First-principles data

Within DFT (r2SCAN), ScAlCO (space group P6_3mc, hexagonal) (remark: signs depend on the cell's orientation) is found to have a nonlinear optical coefficient d33 of -28.8 pm/V and a nonlinear optical coefficient d31 of 16.2 pm/V.
A Fe-on-Mg substitution in Mg2InPN4 (space group Pmn2_1, orthorhombic) (in equilibrium with the host's decomposition products) was studied in r²SCAN with HSE06 band edges, where its formation energy (charge +1, Fermi level at VBM) equals -1.71 eV, its formation energy (charge 0, Fermi level at VBM) equals 0.34 eV and its formation energy (charge -1, Fermi level at VBM) equals 3.92 eV.
Within DFT (r2SCAN), Sr3Ta4O12F2 (space group R-3m, rhombohedral) is found to have a ⟨V_Bader⟩(Sr) of 16.2 Å^3, a ⟨V_Bader⟩(Ta) of 9.0 Å^3, a ⟨V_Bader⟩(O) of 14.5 Å^3 and a ⟨V_Bader⟩(F) of 16.7 Å^3.
Free carriers (electrons) in barium tetragermanate-type BaSi4O9 (space group P321, trigonal) was studied in r²SCAN + spin-orbit coupling, where its S (600 K, doping 1e+18 cm⁻³) equals -548 uV/K, its S (600 K, doping 1e+19 cm⁻³) equals -352 uV/K, its S (600 K, doping 1e+20 cm⁻³) equals -173 uV/K and its S (600 K, doping 1e+21 cm⁻³) equals -73 uV/K.
Within HSE06 with spin-orbit coupling, K2GeH6 (space group Fm-3m, cubic) is found to have a calculated bandgap energy of 1.93 eV.
Na2GeS3 (space group P2_1/c, monoclinic) was studied in DFT (r2SCAN), where its hull distance equals 0.0 meV/atom, its E_coh equals 3.48 eV/atom and its ρ equals 2.53 g/cc. In the lab, it shows a density of 2.51 g/cm³ (monoclinic).
Within HSE06 + spin-orbit coupling, free carriers (electrons) in CuScAs2O7 (space group C2, monoclinic) is found to have a S (900 K, doping 1e+18 cm⁻³) of -538 uV/K, a S (900 K, doping 1e+19 cm⁻³) of -341 uV/K and a S (900 K, doping 1e+20 cm⁻³) of -159 uV/K.
HoRe2 (space group P6_3/mmc, hexagonal) was studied in DFT (r2SCAN), where its bulk modulus B equals 219 GPa.
KZn4P3 (space group R-3m, rhombohedral) was studied in DFT (r2SCAN), where its rigidity modulus equals 36 GPa and its elastic modulus (E) equals 89 GPa.
Sb on Se's site in Cu3PSe4 (space group Pmn21) (site 4b at 0.24 0.66 0.62, in the growth that favours it most) was studied in r²SCAN with HSE06 band edges, where its E_form (EF at midgap) equals 1.64 eV.
Within DFT (r2SCAN), YIr2Sn2 (space group P4/nmm, tetragonal) is found to have a bare intraband plasma frequency ħω_p of 3.73 eV, a minimum principal-axis bare plasma energy ħω_p,min of 2.50 eV, a lowest plasmon frequency of 16.95 eV, an absorptance averaged over the solar spectrum in the opaque limit of 45 %, a daylight transmission at 10 nm thickness of 29 % and a spectral extent of optical hyperbolicity of 0.00 eV.
Within BEEF-vdW, Heusler MnFe2Si is found to have a Fermi velocity averaged over the Fermi surface of 1.294 10⁵ m/s, a spin polarization around the Fermi energy of 97.98 %, a modulus of rigidity (Hill average) of 68.92 GPa, a Young's modulus E in the Hill approximation of 188.3 GPa, a C11 of 251.9 GPa and a C12 of 225.7 GPa.
Within hybrid DFT (HSE06), MgIr3(SO4)6 (space group R3) is found to have a largest absolute integrated magnetization in any Ir atomic sphere of 0.46 Bohr magnetons.
Within DFT (r2SCAN), Rb2BiSbO4 (space group C2, monoclinic) (uniaxial strain ∥ [100]: +1.5%) is found to have a lowest ω_opt(Γ) (< 0 if imaginary) of 56.91 1/cm, an average high-frequency dielectric constant of 3.572 and a long-wavelength refractive index n∞ averaged over polarisation directions of 1.890.
Within DFT (r2SCAN), CuZn2Ga8 (space group C2/m, monoclinic) is found to have a Drude plasma frequency of 6.18 eV, an RMS Fermi velocity of 9.93 ×10⁵ m/s, a ρλ of 13.7 ×10⁻¹⁶ Ω m², a min. plasma freq. of 4.94 eV, a largest principal plasma frequency of 7.42 eV and a ρ0λ along the best axis of 9.73 ×10⁻¹⁶ Ω m².
Within DFT (r2SCAN), NaAg2BiO4 (space group P4/nmm, tetragonal) is found to have an imaginary dielectric function ε2 (interband only) at 3 eV of 4.0 and an imaginary dielectric function ε2 (interband only) at 5 eV of 3.2.